First-principles data

We ran AMSET without the carriers' screening of phonons (r²SCAN's bands fitted to HSE06's, with spin-orbit coupling) on hexagonal KSnSb [P63mc, No. 186] (temperature: 600, bands: hse06, carriers: electrons, doping: 19) and found that its AMSET-predicted Seebeck coefficient α at 600 K for 10¹⁹ cm⁻³ electron doping is -366 uV/K, its (S²σ)_max (n-type, T = 600 K, AMSET) is 38.8 μW/(cm K²), its n-type PF_max at 600 K (AMSET, best axis) is 43.4 μW/(cm K²), its thermoelectric power factor (PF) anisotropy ratio, best/worst axis, with electron doping optimised for the best axis (AMSET, T = 600 K) is 1.5 and its peak dimensionless figure of merit for electron carriers at 600 K with an assumed phonon thermal conductivity κ_ph is 1.20. We ran DFT (r2SCAN) on hexagonal TaPdCu [P-6m2, No. 187] and found that its density of states at the Fermi level with spin-orbit coupling is 0.69 per eV per atom. When Tl2TeO3 [P21/c] is calculated with r²SCAN+rVV10, the elastic stiffness C11 is 47.6 GPa, the elastic stiffness C12 is 24.9 GPa, the elastic stiffness C13 is 11.7 GPa, the elastic stiffness C22 is 40.6 GPa, the elastic stiffness C23 is 21.4 GPa and the elastic stiffness C33 is 35.9 GPa. When rhombohedral CdGe3Br8 [R-3m, No. 166] is calculated with r²SCAN+rVV10 shifted to the HSE06 gap, the index of refraction at 589 nm for light polarized perpendicular to the c-axis is 2.48 and the refractive index along the c axis at 589 nm is 2.39. When Cs2PoCl2Br4 [I4/mmm] is calculated with DFT-PBEsol, the Hill shear modulus is 5.98 GPa, the Young's modulus (Voigt–Reuss–Hill average) is 15.14 GPa, the single-crystal elastic constant C11 is 20.22 GPa, the single-crystal elastic constant C12 is 5.51 GPa and the single-crystal elastic constant C13 is 7.22 GPa. When glassy Sb29Ge20Te44Se7 is calculated with r²SCAN+rVV10 (remark: a learned potential made the glass), the density (d) is 5.732 g/cc, the elastic modulus is 24.923 GPa, the CN_avg is 2.833, the average distance between bonded atoms is 2.794 Å and the formation energy E_f is 0.012 eV atom⁻¹. We ran DFT (r2SCAN) on orthorhombic Zr6TaSbO17 [Ima2, No. 46] and found that its calculated E_gap is 3.18 eV. When CsCr2ThO8 [P-1] is calculated with r²SCAN+U, the Th-site V_zz is -23.7 ×10²¹ V/m², the η of the EFG at Th is 0.13, the size of the Th NMR quadrupolar coupling C_Q is 1780 MHz and the highest pure quadrupole resonance frequency of thorium is 532 MHz.